We ran rMS-RPBEl on Ba$_{2}$Sr$_{2}$Cu (space group P4/mmm) and found that its volume of the unit cell is 263.3 Å³, its number of atoms in the cell is 5 and its volume per atom is 52.67 Å³.

We ran MACE-MPA-0 (machine-learned potential) on Ge$_{6}$O (space group P$\bar{3}$1c) and found that its unit-cell volume (14 atoms) is 250.2 Å³ and its volume per atom is 17.87 Å³.